{"formula": "leiteite ZnAs2O4", "case": "antisite Zn on the As sublattice, on the 4e position, fractional coordinates 0.01, 0.73, 0.09", "xc": "HSE06 hybrid DFT", "remark": "further charges may be stable", "transition level above valence band (0/-1) [eV]": 0.96, "transition level below conduction band (0/-1) [eV]": 3.88}